Task: estimate the r2SCAN result for Na4CdN2 [R-3m].
Answer: unit cell volume (hexagonal axes) 359.2 Å³ and number of formula units Z 3

Task: estimate the r²SCAN+rVV10 result for Li3YSb2 [P-3m1].
Answer: unit cell volume 126.5 Å³ and number of atoms in the cell 6

Task: estimate the r2SCAN result for HgAl4As4S [R3m, #160].
Answer: unit-cell volume (hexagonal axes, Z = 3) 700.8 Å³ and volume per atom 23.36 Å³

Q: What does PBEsol give for NaLi3Sr2S4 [Cm, #8]?
A: The unit cell volume is 420.9 Å³, the number of formula units Z is 2 and the volume per atom is 21.04 Å³.